DFT results

## stolzite (lead tungsten oxide)
BLYP results
remark: of the electrons alone, at long wavelengths
real part of the refractive index: 2.13
birefringence Δn: 0.0629
measured: refractive index 2.3 (single crystal), size of the birefringence 0.08 (stolzite, at 589 nm)

## α-SrCr2O4
r²SCAN+U shifted to the HSE06 gap results
static refractive index n(0): 1.98
optical dielectric constant: 3.90
refractive index at 589 nm: 2.02
optical anisotropy Δn in the long-wavelength limit: 0.070
optical birefringence at 589 nm: 0.080
Abbe number: 34

## CmBr4 (P-1, triclinic)
r²SCAN+rVV10 results
heat of formation: -1.62 eV per atom

## ZrCoIrIn (F-43m, cubic)
r2SCAN results
intensity reflection coefficient at 450 nm: 48 %
intensity reflection coefficient at 550 nm: 47 %
intensity reflection coefficient at 633 nm: 42 %
intensity reflection coefficient at 650 nm: 41 %

## Sr12P5N2 (C2/m, monoclinic)
r²SCAN+rVV10 results
(ρλ)_max (worst transport axis): 168 ×10⁻¹⁶ Ω m²
current spin polarization: 7 %

## CaAu2In2 (P21/m)
r2SCAN results
C11: 145 GPa
C12: 51.0 GPa
C13: 48.4 GPa
C22: 112 GPa
C23: 45.7 GPa
C33: 62.9 GPa

## R-3m NaTlO2(10-11) on P-1 CaGe2O5(100)
r²SCAN+rVV10 with HSE06 band edges results
barrier height for holes going from NaTlO2 to CaGe2O5: 1.26 eV
barrier height for electrons going from CaGe2O5 to NaTlO2: -1.59 eV

## NbWCr2 (P4/mmm, tetragonal), substitutional Hf impurity at the W site, 1 in 8
SG4 results
remark: doubtful: it includes the strain energy of another functional's geometry
ΔE_sub: 0.34 eV

## elemental silicon-I, complex of a S substitutional and a Se substitutional
r2SCAN results
(2+/+) level relative to the valence band maximum: 0.43 eV
(+/0) level relative to the valence band maximum: 0.67 eV

## Ga12TeS11 (P1, triclinic)
HSE06+D3 results
net spin moment: 0.00 μB per atom

## Hf3VN4 (Pmm2)
PET-OMAD-S (machine-learned potential) results
Hill shear modulus: 139.2 GPa
Hill-averaged Young's modulus: 355.0 GPa
Poisson's ratio (Voigt–Reuss–Hill average): 0.275
longitudinal sound velocity vl (polycrystalline): 5.988 km s⁻¹
speed of sound (shear waves, polycrystal): 3.337 km s⁻¹
Debye temperature from elastic constants: 502.6 K

## calcium magnesium diphosphate (CaMgP2O7) (P-1, triclinic), free carriers (electrons)
HSE06 with spin–orbit coupling results
thermoelectric power at room temperature and a carrier density of 1e+18 cm⁻³: -403 μV/K
thermoelectric power at room temperature and a carrier density of 1e+19 cm⁻³: -212 μV/K
thermoelectric power at room temperature and a carrier density of 1e+20 cm⁻³: -68 μV/K

## Ti2Mo2C3 (C2/m, monoclinic), +1.5% biaxial strain in the (001) plane
r2SCAN results
remark: without LO-TO splitting
maximum zone-center phonon frequency (no LO-TO splitting): 720 cm^-1

## La4AuBr5 (C2/m)
PBEsol results
remark: doubtful: it relaxed to a cell whose proportions differ from the given one's by over 8%
electronic DOS in a window of about ±0.4 eV centered on the Fermi energy: 0.638 states/eV per atom

## C10H10N4 (P-1, triclinic)
r²SCAN+rVV10 results
effective hole mass along a direction tilted 6° from the c axis: 1.2 m₀
hole effective mass at 12° from [1−10]: 2.0 m₀
hole effective mass at 23° from [110]: 37 m₀

## Sr2CrN3 (P-1), P on N's site, site 2i at 0.13 0.35 0.74
r²SCAN with HSE06 band edges results
ZPL energy for hole capture by the -1 charge state: 1.49 eV
dFC (hole capture, initial charge state -1): 0.33 eV
average vibrational quantum for hole capture by a center of charge -1: 63 meV
lower limit on the Huang–Rhys factor for hole capture by a center of charge -1: 5.2
classical barrier for nonradiative hole capture in charge state -1: 1.04 eV
vertical emission energy for radiative hole capture by the -1 state: 1.17 eV